Formula & Space group & Theory & Density [g/cm³] & Cohesive energy [eV/atom] & States at Fermi level [per eV per atom] \\
\hline
ScRh$_{3}$Ge$_{2}$ & P6/mmm & DFT-r2SCAN & 8.51 & 5.38 & 0.239 \\